Calculated properties

hybrid DFT (HSE06) run on Zn₃GaRhO₆ (R3m) finished: computed smallest direct band-gap energy E_g,dir = 2.33 eV
r2SCAN fit to orders run on Mn₃SeS₂ (Immm), transition: Néel finished: Curie-Weiss temperature from energy mapping = -552 K
hybrid DFT (HSE06) run on Lu(BF₄)F₂ (Pca2₁) finished: computed smallest direct band-gap energy E_g,dir = 9.88 eV
DFT (PBEsol) run on RbAgBr₂ (P4/mmm) finished: ρ_calc = 4.770 g/cm³, average distance from each atom to its closest neighbor = 3.120 Å, average distance d_avg from Rb to the 6 nearest atoms = 3.132 Å, average distance d_avg from Ag to the 6 nearest atoms = 3.132 Å
r2SCAN+rVV10 run on LuCoGeH₂ (P6̄m2) finished: computed band-gap energy = 0.0 eV
DFT (r2SCAN) run on Mn5CuAu3 (Amm2) finished: cell volume per atom = 15 Å³ per atom
DFT (r2SCAN) run on RhHg₂ (P4/mmm) finished: ΔH_f = -0.1 eV per atom [measured: formation enthalpy -13.6 kcal/mol (vapour pressure)]
DFT (r2SCAN) run on Hg2P2Se6 (C2/c) finished: ΔH_f = -0.2 eV per atom
r2SCAN+rVV10 run on Na₂ScH₄ (R3̄m) finished: optical transmission window width above the lowest-energy plasmon = 0.11 eV, energy width of the hyperbolic regime = 0.73 eV, metric chroma (C*) = 16, L* value = 56, redness (a*) = 10, yellowness (b*) = 12
PW91 run on MnCoPd₃Ni₃ (P4̄m2), +3% biaxial strain parallel to (100), zero out-of-plane strain finished: magnetization M = 1.1 Bohr magnetons per atom
DFT (r2SCAN) run on Li₂NiH₅ (P4/mmm) finished: ρ_calc = 2.02 g/cm³, ΔE vs. competing phases = 20 meV per atom, cohesion energy = 2.71 eV per atom, density of states at the Fermi energy = 0.07 per eV per atom
r2SCAN+D3(BJ) run on 1T-SnSSe, +3% biaxial strain parallel to (0001), zero out-of-plane strain finished: strain-induced change in total energy = 19.35 meV per atom, ⟨σ_∥⟩ (tension positive) = 4.037 GPa